DFT results

r²SCAN+rVV10 predicts that GaNi3Y3 (space group Cmcm, no. 63) has a theoretical density of 6.51 g/cc, an energy above the lowest-energy combination of other phases of 11 meV/atom, a cohesive energy of 4.89 eV/atom and a N(EF) of 0.70 per eV per atom. r²SCAN+rVV10 predicts that BiBaI (space group P4/nmm, no. 129) has a theoretical density of 6.80 g/cc, an energy above the lowest-energy combination of other phases of 6 meV/atom, a cohesive energy of 3.57 eV/atom and a N(EF) of 0.13 per eV per atom. r2SCAN predicts that Ti6Na2O13 (space group C2/m, no. 12) has a theoretical density of 3.51 g/cc, an energy above the lowest-energy combination of other phases of -2 meV/atom and a cohesive energy of 6.36 eV/atom. r²SCAN+U gives CrNiCdO4 (space group Imma, no. 74) a theoretical density of 6.03 g/cc, an energy above the lowest-energy combination of other phases of 47 meV/atom and a N(EF) of 0.33 per eV per atom. r²SCAN+rVV10 gives Cr2MgO2Cl4 (space group P21/c, no. 14) a theoretical density of 3.05 g/cc, an energy above the lowest-energy combination of other phases of 27 meV/atom and a cohesive energy of 4.36 eV/atom. r2SCAN predicts that TiZrC2 (space group R-3m, no. 166) has a theoretical density of 5.83 g/cc, an energy above the lowest-energy combination of other phases of 64 meV/atom, a cohesive energy of 7.33 eV/atom and a N(EF) of 0.13 per eV per atom. r2SCAN predicts that Zn18Ta5 (space group P4/mmm, no. 123) (spin polarization neglected) has a theoretical density of 10.19 g/cc, a cohesive energy of 2.86 eV/atom and a N(EF) of 0.289 per eV per atom. r2SCAN gives HfBaN2 (space group P4/nmm, no. 129) a theoretical density of 7.97 g/cc, an energy above the lowest-energy combination of other phases of -115 meV/atom and a cohesive energy of 6.07 eV/atom. PBE gives CuCs3F6 (space group Fm-3m, no. 225) a theoretical density of 4.43 g/cc and a cohesive energy of 3.54 eV/atom. r2SCAN predicts that FeCo2O4 (space group Imma, no. 74) has a theoretical density of 5.76 g/cc, an energy above the lowest-energy combination of other phases of 46 meV/atom and a cohesive energy of 5.05 eV/atom. r²SCAN+rVV10 predicts that PdBrF (space group P3m1, no. 156) has a theoretical density of 5.71 g/cc, an energy above the lowest-energy combination of other phases of 30 meV/atom and a cohesive energy of 3.16 eV/atom. r²SCAN+rVV10 predicts that ZrHfCl8 (space group P2, no. 3) has a theoretical density of 3.40 g/cc, an energy above the lowest-energy combination of other phases of 0 meV/atom and a cohesive energy of 4.48 eV/atom. r²SCAN+rVV10 predicts that Pb5Hg7Rh4Ni2 (space group Cm, no. 8) has a theoretical density of 13.36 g/cc, a cohesive energy of 3.01 eV/atom and a N(EF) of 0.45 per eV per atom. r2SCAN gives BiYTe3 (space group R-3m, no. 166) a theoretical density of 6.21 g/cc, an energy above the lowest-energy combination of other phases of 37 meV/atom and a cohesive energy of 3.59 eV/atom. In the lab, BiYTe3 (Bi2Te2S type, R-3m) shows a density of 6.7 g/cm³ (X-ray density). r²SCAN+U gives MoYBa2O6 (space group Immm, no. 71) a theoretical density of 6.20 g/cc and an energy above the lowest-energy combination of other phases of -29 meV/atom. r2SCAN predicts that WTaRbO6 (space group Imma, no. 74) has a theoretical density of 6.53 g/cc, an energy above the lowest-energy combination of other phases of 10 meV/atom and a cohesive energy of 6.44 eV/atom.